First-principles data

YZr2H3 (P4/nmm) was studied in r²SCAN (remark: the magnetic order is undecided), where its net moment m per formula unit equals 0.00 Bohr magnetons.
Within r²SCAN, BaCuSeF (P4/nmm) is found to have a net moment m per formula unit of 0.00 Bohr magnetons.